Formula	Space group	Theory	Result
zinc-blende SiSn	-	rMS-RPBEl	unit-cell volume (8 atoms) 221.3 Å³
Be2Rb2Br5Cl	Cm, #8	r2SCAN meta-GGA	unit-cell volume 623.8 Å³; number of atoms in the cell 20